DFT results

Formula; Space group; System; Functional; Remark; Result
ramsdellite MnO2; Pnma; -; r²SCAN+U; -; energy offset ΔE to the next same-spin valence band 0.36 eV
monoclinic TiGeSi; C2/c; -; r²SCAN; -; room-temperature resistivity 13.0 μΩ-cm
tetragonal ZnPd5Nb; P4/mmm; -; r²SCAN; -; "unscreened plasma energy of the conduction electrons 3.75 eV; lowest bare plasma energy over all polarisations 2.82 eV; lowest plasmon energy ħω_pl 9.45 eV; opaque-surface solar absorptance α_sol 42 %; luminous transmittance T_lum for a 10 nm thin film 10 %; spectral width of the indefinite-permittivity range 0.00 eV"
BaNiSn3; I4mm; -; r²SCAN; -; "number of 5p electrons per barium atom in filled states 6.0; Ba 5p-band center vs. E_F (occupied states) -13.78 eV; number of 3d electrons per nickel atom in filled states 9.0; Ni 3d-band center vs. E_F (occupied states) -1.80 eV; number of 5s electrons per tin atom in filled states 1.6; Sn 5s-band center vs. E_F (occupied states) -7.21 eV"
tetragonal SnAlRe; P4/nmm; -; GGA-PBEsol; -; "elastic stiffness c44 138.7 GPa; ν_VRH 0.227; longitudinal acoustic velocity (polycrystalline average) 5.302 km/s; polycrystalline transverse sound velocity 3.150 km/s; Debye temperature from elastic wave velocities 408.1 K"
triclinic MgV4O10·4H2O (010); P-1; top layer O, then O and H; r²SCAN+U; -; "offset of occupied surface levels above the VB edge 0.36 eV; azimuthally averaged tensile surface stress 0.5 N/m"
monoclinic C7H9FO2; C2/c; -; r²SCAN+rVV10 shifted to the HSE06 gap; -; "calculated E_onset − E_g 0.00 eV; direct optical absorption onset E_onset at 10 μm⁻¹ 3.58 eV; direct absorption coefficient at 589 nm 0.00 per μm; limiting efficiency of a 0.5-micrometre-thick solar cell based on the direct absorption spectrum 1.0 %"
triclinic C12H28N6NiO6; P-1; -; r²SCAN+rVV10; -; "effective mass of electrons (19° from the normal to the a–c plane) 4.3 m0; electron effective mass at 19° from [101] 9.8 m0"
orthorhombic Zn5CuY6; Cmmm; -; r²SCAN; -; "wavelength of the reflectance dip 390 nm; R_min at the reflectivity dip 44 %"
orthorhombic Al3NiTi; Cmcm; -; PBEsol+DMFT; -; "maximum long-time d-shell magnetic moment in the paramagnetic phase 0.311 μB; max. d-shell μ_inst 1.698 μB; quasiparticle mass enhancement 1.257"
Li2MoO4; R-3; -; r²SCAN; -; atomization energy per atom 5.19 eV per atom
MgGeN2(010) (Pna21)/MoSe2(0001) (P63/mmc) heterostructure; -; -; r²SCAN+rVV10 with HSE06 band edges; -; "valence-band edge of the film above that of the substrate -1.19 eV; conduction-band edge of the film above that of the substrate 1.58 eV"
rhombohedral FeBeSiO4; R-3; -; r²SCAN+U; -; bulk modulus B_0 127 GPa
orthorhombic InAuNi; Imma; uniaxial strain ∥ [010]: +3%; HISS+SOC; -; calculated bandgap 0.00 eV
cubic Sn13Rh4Sr3; Pm-3n; -; r²SCAN; -; "ω_p 2.38 eV; rms band velocity at the Fermi level 3.26 ×10⁵ m/s; ρλ 31.5 ×10⁻¹⁶ Ω m²"
cubic AlIn3P4; P-43m; negative charge carriers (e⁻); HSE06 with spin–orbit coupling; -; "maximum power factor per unit relaxation time (PF/τ) at 300 K 7.0 ×10¹⁰ W/(m K² s); maximum power factor per unit relaxation time (PF/τ) at 600 K 30 ×10¹⁰ W/(m K² s); maximum power factor per unit relaxation time (PF/τ) at 900 K 71 ×10¹⁰ W/(m K² s)"
hexagonal Mg15Si (10-11); P-6m2; top layer 4 Mg, then Mg3Si; r²SCAN; -; workfunction 3.76 eV
La4NBrCl4; C2/m; -; r²SCAN+rVV10; -; "absorptive part of the interband relative permittivity at 0.5 eV 1.5; absorptive part of the interband relative permittivity at 0.75 eV 2.2; absorptive part of the interband relative permittivity at 1 eV 7.5; absorptive part of the interband relative permittivity at 1.25 eV 12; absorptive part of the interband relative permittivity at 1.5 eV 13; absorptive part of the interband relative permittivity at 2 eV 4.7"
tetragonal InCu2Tm2; P4/mbm; -; r²SCAN; -; "Tm RMS displacement per axis at 298 K 0.090 angstrom; Cu RMS displacement per axis at 298 K 0.098 angstrom; In RMS displacement per axis at 298 K 0.099 angstrom"
Ti3Ge(110) (I-4) grown on ScNbO4(010) (P2/c); -; -; r²SCAN+rVV10; this method failed a lab check: work of separation; interface separation energy 2.14 J/m2
Ti5Mo3; P4/mmm; -; PBEsol+DMFT; -; "maximum long-time d-shell magnetic moment in the paramagnetic phase 0.203 μB; max. d-shell μ_inst 1.765 μB; quasiparticle mass enhancement 1.174"
tetragonal HgK2Te2; I-42d; -; HSE; -; calculated bandgap 1.54 eV
cubic FeRb3H6; Fm-3m; -; GGA-PBEsol; -; mean atomic volume 15.4 Å³/atom
cubic Cd3CaCs4Br12; Im-3m; -; r²SCAN+rVV10; -; "E_above_hull 15 meV/atom; energy of cohesion 3.03 eV per atom; D_calc 4.58 g/cm^3"